First-principles data

When a Ga vacancy in Cu2Ga2SeS3 in C2 is calculated with r²SCAN with HSE06 band edges (remark: further charges may be stable), the unpaired electrons (charge 0) is 1, the unpaired electrons (charge -2) is 1 and the unpaired electrons (charge -3) is 0.00.
We ran the study of adsorption in BEEF-vdW (on RPBE's structures) on the (100) facet of ordered ScAs0.5P0.5 in Fd-3m and found that its spread of the adsorption energy of O over BEEF-vdW's ensemble is 0.25 eV.
We ran DFT-r2SCAN on Ba7Cl2F12 in P-6 and found that its mean phonon frequency (Ba) is 106 cm-1, its mean phonon frequency (Cl) is 136 cm-1 and its mean phonon frequency (F) is 217 cm-1.
When Ag7Zn3Ga2 in Fmmm is calculated with DFT-r2SCAN, the permittivity at 633 nm (ε1) is -22 and the permittivity at 633 nm (ε2) is 17.
We ran r²SCAN+U on Mo2ReO8 in C2/m and found that its energy of formation is -1.83 eV per atom.
We ran DFT-PBEsol on MoPtNi2 in I-4m2 and found that its bulk modulus is 276 GPa.
We ran r²SCAN+SOC on La3LuS6 in P3m1 and found that its mean electron mass is 0.81 electron masses.
We ran DFT-r2SCAN on Nb12Bi3Sb in Pmmm and found that its resistivity times mean free path along worst axis is 41.4 ×10⁻¹⁶ Ω m².